Simulation summary

compound & symmetry & case & functional & remark & result \\
\hline
Al$_{2}$Ag$_{2}$NiRhTi$_{2}$ & F222 & - & vdW-DF3-opt2 & - & electronic DOS in a window of about ±0.4 eV centered on the Fermi energy 0.699 states/eV per atom; ΔE vs. P-4m2 order 75.37 meV/atom \\
ordered Hf$_{0.5}$Ti$_{1.5}$Al & P-3m1 & Ga$_{Al}$ center, 1 out of 12 & r²SCAN+rVV10 & - & electronic DOS in a window of about ±0.4 eV centered on the Fermi energy 0.918 states/eV per atom \\
SnInSe$_{3}$ & P-1 & - & HISS & doubtful: the average over energy may be far from the value at the Fermi level itself, and can even change the other way & electronic DOS in a window of about ±0.4 eV centered on the Fermi energy 0.161 states/eV per atom \\
Au$_{4}$GeP$_{10}$ & R3m & P$_{Au}^{0}$ center (4-fold site), 30-site supercell & LAK & - & electronic DOS in a window of about ±0.4 eV centered on the Fermi energy 0.211 states/eV per atom \\